Calculated properties

CHGNet 0.3.0 (machine-learned potential) predicts that rock-salt CsF in Fm-3m has a unit cell volume of 232.1 Å³ and a number of atoms in the cell of 8. WC gives scheelite-type ScVO4 in I41/a a unit cell volume of 247.3 Å³ and a number of atoms in the cell of 24. rVV10 predicts that C2N2Se in Cmce has a unit cell volume of 812.3 Å³, a number of atoms in the cell of 40 and a volume per atom of 20.31 Å³. PBE+D3(BJ) gives V3S4Se2 in P-3m1 a unit cell volume (Z = 1) of 153.0 Å³. PET-OMAD-S (machine-learned potential) gives SbAlPAs in Pmm2 a unit cell volume of 85.55 Å³ and a number of formula units Z of 1. MACE-MPA-0 (machine-learned potential) gives GdSc4 in I4/mmm (remark: not the ground state) a unit cell volume of 262.3 Å³, a number of formula units Z of 2 and a volume per atom of 26.23 Å³. LAK predicts that OsP4 (osmium tetraphosphide) in C2221 has a unit cell volume of 317.2 Å³ and a number of atoms in the cell of 20. r2SCAN meta-GGA predicts that Ni2In2Ga in P-3m1 has a unit cell volume (Z = 1) of 80.80 Å³.